PBEsol run on Cs2FCl (P4/mbm) finished: unit cell volume (Z = 2) = 245.9 Å³
MACE-MPA-0 (machine-learned potential) run on rhombohedral potassium rubidium cadmium oxide (KRbCd₂O₃) (R3̄m, No. 166) finished: volume of the unit cell (hexagonal axes, 21 atoms) = 637.3 Å³
PBEsol run on tetragonal hafnium zirconium oxide (Hf₃ZrO₈) (P4̄2m, No. 111) finished: unit cell volume = 130.4 Å³, number of formula units Z = 1
PBEsol run on tetragonal strontium cadmium oxide (Sr₄CdO₅) (I4/mmm, No. 139) finished: unit cell volume = 320.8 Å³, number of formula units Z = 2
r²SCAN+rVV10 run on orthorhombic rubidium lithium indium phosphide (Rb₂LiInP₂) (Ibam, No. 72) finished: unit cell volume (Z = 4) = 638.6 Å³
r²SCAN+rVV10 run on tetragonal NbW₄Cr₅ intermetallic (P4/mmm, No. 123) finished: unit cell volume (10 atoms) = 137.4 Å³
r²SCAN+U+rVV10 run on MnSb2H4F16 (P-1) finished: unit cell volume (23 atoms) = 270.9 Å³
r²SCAN+rVV10 run on tetragonal samarium bismuth telluride (Sm₅Bi₄Te) (I4/m, No. 87) finished: volume of the conventional unit cell (Z = 2) = 646.8 Å³